DFT results

rhombohedral titanium molybdenum sulfide TiMoS4 (space group R3m, no. 160)
functional: GFN1-xTB (tight binding)
remark: doubtful: it relaxed to a cell whose proportions differ from the given one's by over 8%
wavenumber of the lowest-lying optical phonon at the Brillouin zone centre (negative if imaginary): 21.68 cm-1

orthorhombic Ca-Pd compound CaPd2 (space group Imma, no. 74)
functional: r2SCAN meta-GGA
wavenumber of the lowest-lying optical phonon at the Brillouin zone centre (negative if imaginary): 50.51 cm-1

triclinic C4H12Br6O4Ta2 (space group P-1, no. 2), at 1.5 GPa
functional: HSE06+D3(BJ)
wavenumber of the lowest-lying optical phonon at the Brillouin zone centre (negative if imaginary): 33.22 cm-1

rhombohedral copper aluminum tin oxide CuAlSn2O6 (space group R3, no. 146), at 16 GPa
functional: SevenNet-0 (machine-learned potential)
wavenumber of the lowest-lying optical phonon at the Brillouin zone centre (negative if imaginary): 90.75 cm-1

KCu4Bi3 (space group P4/mmm)
functional: PET-OMat-S (machine-learned potential)
wavenumber of the lowest-lying optical phonon at the Brillouin zone centre (negative if imaginary): 32.87 cm-1

tetragonal Mg-Cu-In compound Mg3Cu2In (space group P4/mmm, no. 123), +1.5% equibiaxial strain in (001)
functional: HSE12
remark: doubtful: this method may have relaxed the cell to another structure than the given one
wavenumber of the lowest-lying optical phonon at the Brillouin zone centre (negative if imaginary): 66.52 cm-1

rhombohedral GaIn4P2Sb3 (space group R3m, no. 160), -1% equibiaxial strain in (0001)
functional: SevenNet-l3i5+D3(BJ) (machine-learned potential)
wavenumber of the lowest-lying optical phonon at the Brillouin zone centre (negative if imaginary): 18.50 cm-1

monoclinic gallium monotelluride (space group C2/m, no. 12), uniaxial [010] strain of +4.5%, laterally clamped
functional: rVV10
wavenumber of the lowest-lying optical phonon at the Brillouin zone centre (negative if imaginary): 38.10 cm-1

trigonal cobalt aluminum silicide Co2Al2Si (space group P-3m1, no. 164)
functional: HISS
wavenumber of the lowest-lying optical phonon at the Brillouin zone centre (negative if imaginary): 254.3 cm-1

monoclinic In2La2TeSe3 (space group Pm, no. 6)
functional: optPBE-vdW
wavenumber of the lowest-lying optical phonon at the Brillouin zone centre (negative if imaginary): 31.69 cm-1

rhombohedral HfAlScMgO6 (space group R3, no. 146)
functional: GGA-PBEsol
wavenumber of the lowest-lying optical phonon at the Brillouin zone centre (negative if imaginary): 186.8 cm-1
⟨ε∞⟩: 4.086
long-wavelength refractive index n∞ averaged over polarisation directions: 2.021
birefringence (ne − no): -0.019

rhombohedral strontium cadmium oxide SrCdO2 (space group R-3m, no. 166)
functional: GGA-PBEsol
wavenumber of the lowest-lying optical phonon at the Brillouin zone centre (negative if imaginary): 97.52 cm-1
⟨ε∞⟩: 4.906
long-wavelength refractive index n∞ averaged over polarisation directions: 2.215
birefringence (ne − no): -0.078

beta-cobalt(II) pyroarsenate (space group C2/m, no. 12), at 10 GPa
functional: r2SCAN meta-GGA
wavenumber of the lowest-lying optical phonon at the Brillouin zone centre (negative if imaginary): -260.1 cm-1

Ga3NAs2 (space group Pmm2)
functional: r2SCAN meta-GGA
wavenumber of the lowest-lying optical phonon at the Brillouin zone centre (negative if imaginary): 64.65 cm-1

trigonal Mo2WS5Te (space group P3m1, no. 156), +1% biaxial (0001) strain at constant perpendicular cell length
functional: r²SCAN+D3(BJ)
wavenumber of the lowest-lying optical phonon at the Brillouin zone centre (negative if imaginary): 21.85 cm-1

CdI2-type silicon(IV) sulfide, uniaxial [11-20] strain of +1%, laterally clamped
functional: rVV10
wavenumber of the lowest-lying optical phonon at the Brillouin zone centre (negative if imaginary): 219.4 cm-1